Simulation summary

Compound & Space group & Case & Functional & Remark & Result \\
\hline
Cu-Ga compound Cu4Ga3 & No. 148 & - & DFT (r2SCAN) & - & mean Bader basin volume (Cu) 12.6 Å³; mean Bader basin volume (Ga) 13.6 Å³ \\
BiMn2O2(PO4) & No. 62 & absolute temperature 300 K & r2SCAN+U & - & isochoric heat capacity 2.33 MJ/(m³ K) \\
non-crystalline (Al2O3)0.353(SiO2)0.561(La2O3)0.086 & - & - & DFT (r2SCAN) & a learned potential made the glass & formation energy -3.116 eV/atom \\
film of cubic AlSb (110) on cubic HfO2 (110) & - & - & r2SCAN+rVV10 with HSE06 band edges & - & valence offset (film less substrate) 4.13 eV; conduction offset (film less substrate) 0.25 eV \\
rubidium sodium cerium selenide Rb2Na2CeSe4 & No. 12 & - & r2SCAN+rVV10 & - & distance to the next valence band 0.00 eV \\
Sc8As4Se3 & C2/m & - & DFT (r2SCAN) & - & states at the Fermi level 0.48 per eV per atom \\
InSbS & No. 8 & - & HSE06 + SOC & - & undoped conductivity over relaxation time (600 K) 4.1e-05 ×10¹⁸ per Ω m s; undoped conductivity over relaxation time (900 K) 0.0039 ×10¹⁸ per Ω m s \\
scandium rhodium oxide ScRhO3 & No. 63 & - & DFT (r2SCAN) & - & hole mass (along c) 1.9 m_e; hole mass (along a) 5.0 m_e; hole mass (along b) 8.6 m_e \\